Calculated properties

* Sc3CoPt2 in #123, external pressure of 4 GPa: PBEsol+DMFT electronic specific heat coefficient Cel/T 14.274 mJ/(mol K²)
* Zr6WGa2 in #189: r2SCAN E_hull 117 meV per atom, cohesive energy of the solid 5.57 eV atom⁻¹, DOS at EF 0.62 per eV per atom, γ_bare 13.14 mJ/(mol K²), crystallographic density Dx 7.69 g/cm³, energy of formation including the spin-orbit interaction -0.255 eV atom⁻¹
* Bi2Cu5B4O14 in #2: r2SCAN heat capacity at 50 K and constant volume 88 J/(mol K), heat capacity at 100 K and constant volume 192 J/(mol K), heat capacity at 200 K and constant volume 335 J/(mol K), heat capacity at 298 K and constant volume 422 J/(mol K), heat capacity at 600 K and constant volume 542 J/(mol K), heat capacity at 1000 K and constant volume 590 J/(mol K)
* Y5S4 in #166: r2SCAN E_hull 24 meV per atom, cohesive energy of the solid 5.60 eV atom⁻¹, DOS at EF 0.52 per eV per atom, γ_bare 11.07 mJ/(mol K²), crystallographic density Dx 4.63 g/cm³
* Ti2CoNi in P4/mmm: r2SCAN E_hull 47 meV per atom, cohesive energy of the solid 5.04 eV atom⁻¹, DOS at EF 0.81 per eV per atom, γ_bare 7.60 mJ/(mol K²), crystallographic density Dx 6.63 g/cm³
* double perovskite Ba2YSbO6: r2SCAN entropy of lattice vibrations at 50 K 22 J/(mol K), entropy of lattice vibrations at 100 K 76 J/(mol K), entropy of lattice vibrations at 200 K 173 J/(mol K), entropy of lattice vibrations at 298 K 249 J/(mol K), entropy of lattice vibrations at 600 K 404 J/(mol K), entropy of lattice vibrations at 1000 K 527 J/(mol K)
* SrAg5Zn2 in #71: r2SCAN E_hull 74 meV per atom, cohesive energy of the solid 2.49 eV atom⁻¹, DOS at EF 0.38 per eV per atom, γ_bare 7.12 mJ/(mol K²), crystallographic density Dx 7.81 g/cm³
* La2AgAu6 in #164: r2SCAN E_hull 88 meV per atom, cohesive energy of the solid 4.07 eV atom⁻¹, DOS at EF 0.43 per eV per atom, γ_bare 9.00 mJ/(mol K²), crystallographic density Dx 12.99 g/cm³, energy of formation including the spin-orbit interaction -0.597 eV atom⁻¹
* CoNi3 in #12: PBEsol+DMFT electronic specific heat coefficient Cel/T 65.84 mJ/(mol K²)
* La2Cu3ZnGa4 in #115: r2SCAN E_hull 13 meV per atom, cohesive energy of the solid 3.75 eV atom⁻¹, DOS at EF 0.49 per eV per atom, γ_bare 11.6 mJ/(mol K²), crystallographic density Dx 7.26 g/cm³
* MgHfPd2 in #225, under biaxial strain of +1% in the (111) plane: PBEsol+DMFT electronic specific heat coefficient Cel/T 5.544 mJ/(mol K²)
* NdPS in #62: r2SCAN heat capacity at 50 K and constant volume 15.9 J/(mol K), heat capacity at 100 K and constant volume 39.6 J/(mol K), heat capacity at 200 K and constant volume 60.9 J/(mol K), heat capacity at 298 K and constant volume 67.8 J/(mol K), heat capacity at 600 K and constant volume 72.9 J/(mol K), heat capacity at 1000 K and constant volume 74.1 J/(mol K)
* Na3PuTi2S6 in #12: r2SCAN E_hull 30 meV per atom, cohesive energy of the solid 4.48 eV atom⁻¹, DOS at EF 0.20 per eV per atom, γ_bare 5.5 mJ/(mol K²), crystallographic density Dx 4.11 g/cm³, energy of formation including the spin-orbit interaction -1.682 eV atom⁻¹
* Nb5GaGe2 in #140: r2SCAN E_hull 0.0 meV per atom, cohesive energy of the solid 5.87 eV atom⁻¹, DOS at EF 0.27 per eV per atom, γ_bare 5.04 mJ/(mol K²), crystallographic density Dx 8.35 g/cm³
* K2CdGeS4 in I-42m: a learned potential, harmonic, on a structure that the potential relaxed and DFT didn't edge ratio ν_high/ν_low of the lowest-lying vibrational band gap predicted by an ML potential (1 for a gapless spectrum) 1.16, zero-point vibrational energy (ZPVE) from a machine-learning interatomic potential 35.0 meV per atom, harmonic lattice entropy at 298 K from ML force field phonons 265.6 J/(mol K)
* YNbB4 in #191: r²SCAN, harmonic upper bound over lower bound of the lowest forbidden phonon frequency range (DFT-r2SCAN, 1 if there is none) 1.39, zero-point energy (r2SCAN) 87.8 meV per atom, r²SCAN-calculated S_vib at 298 K 76.2 J/(mol K)